Within r2SCAN+rVV10, Pt3GaO8 (No. 166) is found to have a net μ_spin (SOC) of 0.84 μB per formula unit.
Within r2SCAN+rVV10, Ag5Au2Te4 (C2/m) is found to have an unscreened free-carrier plasma energy ħω_p of 2.07 eV, a lowest bare plasma energy over all polarisations of 0.82 eV, a first (lowest) plasmon energy of 11.54 eV, an αs (opaque sample) of 65 %, a T_lum (film thickness 10 nm) of 41 % and a spectral width of the hyperbolic regime of 0.00 eV.
Within HSE06, ordered TaGa0.75Al0.25 (No. 25) (under uniaxial strain of +1.5% in the [001] direction) is found to have a volume per atom of 16 Å³/atom.
PrZnSbO (P4/nmm) was studied in r2SCAN (remark: 4f levels left out), where its E_above_hull equals 0.0 meV/atom, its ρ equals 6.75 g/cm3 and its SOC-corrected formation energy equals -1.824 eV atom⁻¹.
Within HSE06, Ir at the Ru position in Ti4RuAlN2 (No. 187) (on 1 of 4 sublattice sites) is found to have an energy of substitution of -0.8 eV.
Ag2PbSiS2Se2 (No. 42) was studied in PBEsol (remark: doubtful), where its mean electronic dielectric constant ε∞ equals 9.084 and its directionally averaged long-wavelength refractive index equals 3.014.
Within r2SCAN+rVV10, CuAu2GeTe4 (No. 82) is found to have an unscreened free-carrier plasma energy ħω_p of 3.18 eV, a first (lowest) plasmon energy of 14.09 eV, an αs (opaque sample) of 62 %, a T_lum (film thickness 10 nm) of 55 %, a spectral width of the hyperbolic regime of 0.00 eV and a mean imaginary dielectric constant ε₂ due to interband transitions at wavelengths of 800 to 2500 nm of 12.
Within r2SCAN + spin-orbit coupling, NaAcSe2 (No. 141) is found to have a spin-orbit-induced spin splitting in the valence band of 0.00 meV, a VB spin-splitting coefficient α of 0.00 eV Å, a conduction-band spin splitting Δc of 0.00 meV and a conduction-band spin-splitting constant α of 0.00 eV Å.
YCo3ZnB (P6/mmm) was studied in r2SCAN, where its d ln M/d ln V equals 2.79 and its bulk modulus equals 143 GPa.
La2Pd2AsPO2 (P4mm) (at 600 K) was studied in r2SCAN, where its v_median of heat carriers along the axis of largest κ equals 1.8 km s⁻¹ and its median lifetime of phonons carrying heat along the best-conducting direction equals 2.2 ps.
Ge(111) covered by Mo was studied in r2SCAN with HSE06 band edges (remark: this method failed a lab check: a barrier's change between two contacts on one III–V crystal; this method failed a lab check: a barrier's change between two nitrides or other such compounds on Si or Ge), where its ΦBn equals 0.59 eV and its ΦBp equals 0.06 eV.
Within r2SCAN, Y4RhZn3 (P4/mmm) is found to have a R at λ = 450 nm of 44 %, a R at λ = 550 nm of 45 %, a R at λ = 633 nm of 52 % and a R at λ = 650 nm of 54 %.